DFT results

Calculations on BaCaAs2 [P-6m2] with PET-OMAD-S (machine-learned potential) yield a cell volume of 121.5 Å³ and a number of formula units Z of 1.

Calculations on orthorhombic BaGa5Rh2 [Immm] with r2SCAN yield a volume of the conventional unit cell of 316.6 Å³, a number of atoms in the cell of 16 and a volume per atom of 19.79 Å³.

With r2SCAN, we obtain for tetragonal Ag2Zr3 [I4/mmm] a unit cell volume (Z = 2) of 207.6 Å³.

Calculations on orthorhombic Sr(ClO2)2 (strontium chlorite) [Amm2] with r2SCAN yield a cell volume (14 atoms) of 234.5 Å³.

Calculations on monoclinic C8H16Br2S2Se [C2/c] with r2SCAN+rVV10 yield a unit cell volume of 1253 Å³, a number of formula units Z of 4 and a volume per atom of 10.80 Å³.

With SevenNet-0 (machine-learned potential), we obtain for Hf2V [P-3m1] (remark: doubtful: it relaxed to a cell whose proportions differ from the given one's by over 8%) a unit-cell volume (Z = 2) of 116.7 Å³.

Calculations on hexagonal GeNbTi [P-62m] with MACE-MPA-0 (machine-learned potential) yield a cell volume of 146.3 Å³ and a number of atoms in the cell of 9.

Calculations on hexagonal Ca3N2 (tricalcium dinitride) [P6_3/mmc] with PET-OMAD-S (machine-learned potential) yield a conventional cell volume (10 atoms) of 185.7 Å³ and a volume per atom of 18.57 Å³.

Calculations on monoclinic AlCsS4Si [C2] with r2SCAN+rVV10 yield a unit-cell volume (14 atoms) of 462.0 Å³.

Calculations on CsPdThCl7 [Pm] with r2SCAN+rVV10 yield a unit-cell volume (Z = 1) of 299.8 Å³ and a volume per atom of 29.98 Å³.

With PET-OMAD-S (machine-learned potential), we obtain for trigonal Ba2Bi2Ca [P-3m1] a volume of the unit cell (5 atoms) of 208.4 Å³.

Calculations on rhombohedral AgNi2Sn4 [R-3m] with r2SCAN yield a unit cell volume (hexagonal axes) of 416.6 Å³ and a number of atoms in the cell of 21.

Calculations on rhombohedral Ni3P12Si [R-3] with r2SCAN yield a unit cell volume (hexagonal axes) of 736.8 Å³, a number of formula units Z of 3 and a volume per atom of 15.35 Å³.

With r2SCAN, we obtain for α-germanium(II) telluride [R3m] a volume of the conventional unit cell (hexagonal axes, 6 atoms) of 166.1 Å³.

With r2SCAN, we obtain for monoclinic CsEuH6N3 [C2/c] a unit cell volume of 607.2 Å³ and a number of formula units Z of 4.

Calculations on monoclinic S10SnZr4 [C2/m] with GFN1-xTB (tight binding) (remark: doubtful: it relaxed to a cell whose proportions differ from the given one's by over 8%) yield a volume of the unit cell (Z = 2) of 621.6 Å³.

With LDA, we obtain for tetragonal AgCsF3 [I4/mcm] a cell volume V of 326.5 Å³ and a number of formula units Z of 4.

Calculations on rhombohedral ordered Ge2.5Sn0.5N4 [R-3m] with SevenNet-l3i5+D3(BJ) (machine-learned potential) yield a unit cell volume (hexagonal axes, 42 atoms) of 447.5 Å³.

With SevenNet-0+D3(BJ) (machine-learned potential), we obtain for triclinic ordered WS1.5Te0.5 [P1] a cell volume V (6 atoms) of 115.5 Å³.

Calculations on trigonal AlGaSSe [P3m1] with HSE06+D3 yield a cell volume V of 94.56 Å³ and a number of formula units Z of 1.

Calculations on corundum-type gallia with HSE06 yield a unit-cell volume (hexagonal axes, Z = 6) of 288.8 Å³.

Calculations on trigonal AlCHfN [P3m1] with MACE-MPA-0 (machine-learned potential) yield a cell volume of 90.75 Å³ and a number of atoms in the cell of 8.

With vdW-DF, we obtain for tetragonal ZrSiS (zirconium silicon sulfide) [P4/nmm] a volume of the unit cell (6 atoms) of 107.4 Å³.

With PBEsol, we obtain for Ta5Mn4Ni [P4/mmm] a unit cell volume (Z = 1) of 139.0 Å³ and a volume per atom of 13.90 Å³.

Calculations on Ag2MgGeSe4 [I-4] with r2SCAN yield a volume of the conventional unit cell of 412.8 Å³, a number of atoms in the cell of 16 and a volume per atom of 25.80 Å³.

Calculations on hexagonal Au2Ge3 [P6_3/mmc] with PET-OMAD-S (machine-learned potential) yield a unit cell volume of 195.9 Å³, a number of formula units Z of 2 and a volume per atom of 19.59 Å³.

With r2SCAN+rVV10, we obtain for orthorhombic gallium sesquiselenide a cell volume of 246.4 Å³ and a number of formula units Z of 2.

Calculations on 2H-niobium(IV) sulfide with r2SCAN+D3(BJ) yield a volume of the unit cell of 115.1 Å³, a number of atoms in the cell of 6 and a volume per atom of 19.18 Å³.

With r2SCAN, we obtain for cubic Ti2O (dititanium monoxide) [Fd-3m] a unit cell volume of 583.7 Å³ and a number of formula units Z of 16.

With HSE06, we obtain for tetragonal Ca3GaO7Sb [I4mm] a cell volume V (Z = 2) of 302.9 Å³ and a volume per atom of 12.62 Å³.

With HSE06, we obtain for tetragonal Al5CoMo [P4/mmm] a unit cell volume (Z = 1) of 103.4 Å³.

Calculations on BiO2 [P42/mnm] with MACE-MPA-0 (machine-learned potential) yield a unit cell volume of 95.37 Å³ and a number of atoms in the cell of 6.